BaLaPd2As2 (barium lanthanum palladium arsenide) (#164)
functional: r²SCAN
unit cell volume (6 atoms): 146.0 Å³

BeAg2Br4 (I-42m)
functional: SCAN+rVV10
unit cell volume (14 atoms): 390.1 Å³

Mo2ReS6 (Cm)
functional: PBE+D3(BJ)
unit-cell volume (18 atoms): 305.8 Å³
volume per atom: 16.99 Å³

rutile-type WO2
functional: GGA-PBEsol
unit-cell volume: 65.55 Å³
number of atoms in the cell: 6

YMgB14 (Imma)
functional: r²SCAN
cell volume: 519.0 Å³
number of formula units Z: 4

Rh-Zn-Al compound Rh2ZnAl (#225)
functional: LDA
cell volume V (Z = 4): 205.2 Å³

MnFe3 (P4/mmm)
functional: MEAM (force field)
conventional cell volume (4 atoms): 47.39 Å³

Pb2DyTaO6 (lead dysprosium tantalum oxide) (#5)
functional: GGA-PBEsol
volume of the conventional unit cell (60 atoms): 864.0 Å³
volume per atom: 14.40 Å³